Computed values

* orthoferrite YbFeO3 (Pnma): r2SCAN meta-GGA (remark: in its own antiferromagnetic order) magnetic moment 0.00 μB/formula unit
* C15 LaOs2 (Fd-3m): DFT (PBE) magnetic moment 0.00 μB/formula unit
* Au<sub>2</sub>SbSe<sub>3</sub> (Pbcm): r2SCAN+rVV10 magnetic moment 0.00 μB/formula unit
* ScGaN<sub>2</sub> (Pmc2<sub>1</sub>): HSE06 hybrid DFT magnetic moment 0.00 μB/formula unit
* CeYIr<sub>6</sub>B<sub>4</sub> (P6/mmm): DFT (PBEsol) magnetic moment 0.10 μB/formula unit
* CuIrO<sub>4</sub> (Cmmm): r2SCAN meta-GGA magnetic moment 0.00 μB/formula unit
* ThUAu<sub>4</sub> (P6/mmm): r2SCAN meta-GGA magnetic moment 0.00 μB/formula unit
* Bi<sub>2</sub>FeAlO<sub>6</sub> (P4/mmm): OFR2 (remark: another spin order may be lower) magnetic moment 1.02 μB/formula unit
* MnTeF (P3m1): r2SCAN meta-GGA (remark: not the ground state) magnetic moment 4.41 μB/formula unit
* Mn<sub>2</sub>TiO<sub>4</sub>(OH)<sub>2</sub> (C2/m): r2SCAN+U magnetic moment 0.00 μB/formula unit
* Mg3Ir2P2 (Immm): r2SCAN meta-GGA magnetic moment 0.00 μB/formula unit
* CuHgF<sub>3</sub> (P-1): r2SCAN meta-GGA magnetic moment 0.00 μB/formula unit